Simulation summary

With r²SCAN, we obtain for Ca3 P4 Pd2 Zn2 [#164] an energy above the convex hull of 14 meV atom⁻¹, a cohesive energy of 3.80 eV per atom, an electronic density of states at the Fermi level N(E_F) of 0.27 per eV per atom, a γ_band of 7.0 mJ/(mol K²) and a volumetric mass density of 4.54 g/cm³.

With r²SCAN, we obtain for Sc6Rh7Al16 [Fm-3m] a vibrational entropy at 50 K of 46 J/(mol K), a vibrational entropy at 100 K of 197 J/(mol K), a vibrational entropy at 200 K of 519 J/(mol K), a vibrational entropy at 298 K of 763 J/(mol K), a vibrational entropy at 600 K of 1238 J/(mol K) and a vibrational entropy at 1000 K of 1601 J/(mol K).